{"compound": "VBr3 (vanadium(III) bromide)", "space_group": "R-3, No. 148", "method": "r2SCAN+rVV10", "largest atom-resolved magnetic moment [μB]": 1.82, "magnetization [T]": 0.00}
{"compound": "Nb3V3O13", "space_group": "Cm, No. 8", "method": "r²SCAN", "largest atom-resolved magnetic moment [μB]": 1.01, "magnetization [T]": 0.17, "spin polarization ratio at the Fermi energy (absolute value) [%]": 71, "FM stabilisation energy against the most favourable competing order [meV per magnetic atom]": 0.0}